Simulation summary

| Crystal | Symmetry | Case | Theory | Result |
|---|---|---|---|---|
| ZnPbHg6Se8 | Pm | - | DFT-r2SCAN | calculated smallest direct gap 0.602 eV |
| LiYTe2 | R-3m | - | r²SCAN-L | calculated smallest direct gap 2.323 eV |
| Mg4NbBiN6 | Cm | - | B3LYP | calculated smallest direct gap 3.178 eV |
| MgCd2ZnSe4 | Pm | - | DFT-r2SCAN | calculated smallest direct gap 1.618 eV |
| Y3Sc2AlN6 | Cmmm | - | DFT-HSE06 | calculated smallest direct gap 1.351 eV |
| SrO2 | Cmcm | -1% biaxial strain in the (001) plane | DD-RSH-CAM | calculated smallest direct gap 7.636 eV |
| Ag3CuSe2 | R32 | -1.5% biaxial strain in the (11-20) plane, other dimensions held | DFT-HSE06 | calculated smallest direct gap 0.790 eV; energy relative to the unstrained cell 4.460 meV/atom; mean in-plane stress, positive in tension -2.296 GPa |
| NaLiSc2Te4 | I-4 | - | HISS | calculated smallest direct gap 3.258 eV |